Calculated properties

Crystal; Space group; Method; Result
hexagonal N3TaV2; P-6m2; rev-vdW-DF2; "unit cell volume 56.11 Å³; number of atoms in the cell 6; volume per atom 9.352 Å³"
tetragonal Cu5Rh4; I4/mmm; PET-OMAD-S (machine-learned potential); conventional cell volume (18 atoms) 223.3 Å³
rhombohedral Cl2CuK; R-3m; PET-MAD-S 1.6 (machine-learned potential); "cell volume (hexagonal axes) 421.1 Å³; number of formula units Z 3; volume per atom 35.09 Å³"
cubic AsBa2; Fm-3m; HISS+SOC; "volume of the unit cell 479.7 Å³; number of atoms in the cell 12"
orthorhombic Cd(OH)F (cadmium hydroxyfluoride); Pmn21; r2SCAN; "conventional cell volume 92.00 Å³; number of atoms in the cell 8"
Ba2PtTe2; Ibam; PBE; volume of the unit cell (20 atoms) 720.8 Å³
AgCu2Sn; F-43m; LDA; unit-cell volume (16 atoms) 242.5 Å³
YMn6SnGe5; P-6m2; MACE-MPA-0 (machine-learned potential); "unit cell volume 198.3 Å³; number of formula units Z 1"
K5(O2)Br3; P4/mbm; r2SCAN+rVV10; unit-cell volume (Z = 2) 579.2 Å³
monoclinic BaO6W2; C2/m; r2SCAN+U; "unit cell volume 281.9 Å³; number of formula units Z 2"
monoclinic I2N2NbY; P21/m; r2SCAN+D4; conventional cell volume (12 atoms) 303.8 Å³
HfTa3Ge; P4/nmm; PBE; "volume of the unit cell 186.4 Å³; number of atoms in the cell 10"
trigonal BeSeTeZn; P3m1; PET-MAD-S 1.6 (machine-learned potential); cell volume V (4 atoms) 90.90 Å³
monoclinic P2Te3; P21/c; r2SCAN+rVV10; conventional cell volume (Z = 4) 594.6 Å³
tetragonal GaRh8; I4/mmm; PBEsol; "unit cell volume 244.5 Å³; number of atoms in the cell 18"
nichromite (nickel chromite); -; HSE06; cell volume (56 atoms) 574.0 Å³
cubic PtTe2 (platinum ditelluride); Fd-3m; AM05; "unit-cell volume 1383 Å³; number of atoms in the cell 48; volume per atom 28.81 Å³"
WMo2Re2S10; Cm; PBE+D3(BJ); "volume of the conventional unit cell 520.1 Å³; number of formula units Z 2"
cubic KMoO3; Pm-3m; rev-vdW-DF2; cell volume (5 atoms) 60.60 Å³
cubic AuCdLu6; Pm-3; PBE; "cell volume (8 atoms) 206.8 Å³; volume per atom 25.85 Å³"
SrMgO2; P4/mmm; HSE06; unit-cell volume (4 atoms) 55.46 Å³
trigonal Bi4GeTe7; P-3m1; HSEsol; "conventional cell volume 390.2 Å³; number of formula units Z 1"
orthorhombic Ge5La2Ru3; Ibam; r2SCAN; unit cell volume (40 atoms) 746.8 Å³
CoNiAgAl3; P4mm; r2SCAN; "conventional cell volume (Z = 1) 78.64 Å³; volume per atom 13.11 Å³"